Calculated properties

Calculations on BeCd2O3 [Imm2] with DFT-HSE06 yield a unit-cell volume (12 atoms) of 148.4 Å³.

With r²SCAN+U, we obtain for tetragonal KNa$_{2}$CrO$_{4}$ [I-42m, no. 121] a unit-cell volume (Z = 2) of 236.3 Å³.

Calculations on Ni3Sn-type MoRh$_{3}$ with HSE12s yield a unit-cell volume (Z = 2) of 108.8 Å³.

Calculations on LaNi2GeSb [P4/nmm] with SevenNet-l3i5 (machine-learned potential) yield a unit-cell volume (Z = 2) of 188.8 Å³.